DFT (PBEsol) gives AlAsGa2InP3 (Cm) a cell volume (16 atoms) of 352.2 Å³.

r2SCAN+rVV10 gives GaAsO4 (Cmcm) a unit cell volume (Z = 4) of 263.5 Å³ and a volume per atom of 10.98 Å³.